- trigonal intermetallic Mg6AuZn2 (P-3m1, No. 164): r2SCAN per-atom electron population of the occupied Au(5d) states 9.8, centre of gravity of the occupied Au 5d states with respect to the Fermi energy -5.19 eV, per-atom electron population of the occupied Zn(3d) states 10, centre of gravity of the occupied Zn 3d states with respect to the Fermi energy -7.64 eV
- monoclinic intermetallic Ba2MgGa2 (C2/m, No. 12): r2SCAN per-atom electron population of the occupied Ba(5p) states 6.0, centre of gravity of the occupied Ba 5p states with respect to the Fermi energy -14.07 eV, per-atom electron population of the occupied Ga(4s) states 1.5, centre of gravity of the occupied Ga 4s states with respect to the Fermi energy -5.90 eV, per-atom electron population of the occupied Ga(4p) states 3.1, centre of gravity of the occupied Ga 4p states with respect to the Fermi energy -1.46 eV
- CsKCd2BiSb (P3m1): r2SCAN+rVV10 per-atom electron population of the occupied Sb(5p) states 4.6, centre of gravity of the occupied Sb 5p states with respect to the Fermi energy -1.76 eV
- orthorhombic intermetallic Sr2NiPdIn4 (Amm2, No. 38): r2SCAN per-atom electron population of the occupied In(5p) states 2.4, centre of gravity of the occupied In 5p states with respect to the Fermi energy -2.49 eV
- tetragonal yttrium platinum aluminum germanide Y2Pt3Al4Ge (P-4m2, No. 115): r2SCAN per-atom electron population of the occupied Ge(4s) states 1.3, centre of gravity of the occupied Ge 4s states with respect to the Fermi energy -9.09 eV, per-atom electron population of the occupied Ge(4p) states 2.9, centre of gravity of the occupied Ge 4p states with respect to the Fermi energy -4.03 eV
- monoclinic C5H5CuIN3O2 (P21/c, No. 14): r2SCAN+rVV10 per-atom electron population of the occupied Cu(3d) states 9.8, VBM-referenced center of mass of the occupied Cu 3d partial DOS -1.62 eV, per-atom electron population of the occupied C(2p) states 2.3, VBM-referenced center of mass of the occupied C 2p partial DOS -6.69 eV, per-atom electron population of the occupied O(2p) states 4.3, VBM-referenced center of mass of the occupied O 2p partial DOS -5.33 eV
- monoclinic intermetallic SrMg3Ga (P21/m, No. 11): r2SCAN per-atom electron population of the occupied Ga(4s) states 1.7, centre of gravity of the occupied Ga 4s states with respect to the Fermi energy -6.21 eV, per-atom electron population of the occupied Ga(4p) states 3.9, centre of gravity of the occupied Ga 4p states with respect to the Fermi energy -1.94 eV
- orthorhombic intermetallic RhPdSn (Pnma, No. 62): r2SCAN per-atom electron population of the occupied Rh(4d) states 8.5, centre of gravity of the occupied Rh 4d states with respect to the Fermi energy -2.32 eV, per-atom electron population of the occupied Pd(4d) states 9.3, centre of gravity of the occupied Pd 4d states with respect to the Fermi energy -3.07 eV, per-atom electron population of the occupied Sn(5s) states 1.3, centre of gravity of the occupied Sn 5s states with respect to the Fermi energy -8.37 eV
- tetragonal calcium zinc gallium silicide Ca2Zn3Ga4Si (P-4m2, No. 115): r2SCAN per-atom electron population of the occupied Si(3p) states 3.0, centre of gravity of the occupied Si 3p states with respect to the Fermi energy -4.11 eV
- RaSrCe2O6 (P21/m): r2SCAN per-atom electron population of the occupied Ce(5d) states 1.5, VBM-referenced center of mass of the occupied Ce 5d partial DOS -2.21 eV, per-atom electron population of the occupied Ce(4f) states 0.9, VBM-referenced center of mass of the occupied Ce 4f partial DOS -0.93 eV, per-atom electron population of the occupied O(2p) states 4.9, VBM-referenced center of mass of the occupied O 2p partial DOS -1.36 eV
- orthorhombic neptunium silicide NpSi (Pnma, No. 62): r2SCAN per-atom electron population of the occupied Np(6d) states 2.4, centre of gravity of the occupied Np 6d states with respect to the Fermi energy -2.53 eV, per-atom electron population of the occupied Np(5f) states 4.1, centre of gravity of the occupied Np 5f states with respect to the Fermi energy -1.02 eV, per-atom electron population of the occupied Si(3p) states 2.7, centre of gravity of the occupied Si 3p states with respect to the Fermi energy -3.09 eV
- K3Al2Bi3 (Cmcm): r2SCAN+rVV10 per-atom electron population of the occupied K(3p) states 6.0, VBM-referenced center of mass of the occupied K 3p partial DOS -14.96 eV, per-atom electron population of the occupied Al(3p) states 1.9, per-atom electron population of the occupied Bi(6s) states 1.7, VBM-referenced center of mass of the occupied Bi 6s partial DOS -10.50 eV, per-atom electron population of the occupied Bi(6p) states 4.0
- CuMnSbS4 (Imma): r2SCAN per-atom electron population of the occupied Cu(3d) states 9.7, centre of gravity of the occupied Cu 3d states with respect to the Fermi energy -2.35 eV, per-atom electron population of the occupied Mn(3d) states 5.3, centre of gravity of the occupied Mn 3d states with respect to the Fermi energy -3.37 eV, per-atom electron population of the occupied Sb(5s) states 1.7, centre of gravity of the occupied Sb 5s states with respect to the Fermi energy -9.82 eV
- LaNiCuGa2 (P4/nmm): r2SCAN per-atom electron population of the occupied Cu(3d) states 9.7, centre of gravity of the occupied Cu 3d states with respect to the Fermi energy -3.34 eV, per-atom electron population of the occupied Ga(4s) states 1.2, centre of gravity of the occupied Ga 4s states with respect to the Fermi energy -6.46 eV, per-atom electron population of the occupied Ga(4p) states 2.4, centre of gravity of the occupied Ga 4p states with respect to the Fermi energy -2.62 eV
- monoclinic C5H10CuO6 (P21, No. 4): r2SCAN+rVV10 per-atom electron population of the occupied O(2p) states 4.8, VBM-referenced center of mass of the occupied O 2p partial DOS -4.20 eV
- tetragonal intermetallic Hf2TaIr (P4/mmm, No. 123): r2SCAN per-atom electron population of the occupied Hf(5d) states 3.0, centre of gravity of the occupied Hf 5d states with respect to the Fermi energy -2.40 eV, per-atom electron population of the occupied Ta(5d) states 4.0, centre of gravity of the occupied Ta 5d states with respect to the Fermi energy -1.57 eV, per-atom electron population of the occupied Ir(5d) states 8.0, centre of gravity of the occupied Ir 5d states with respect to the Fermi energy -3.38 eV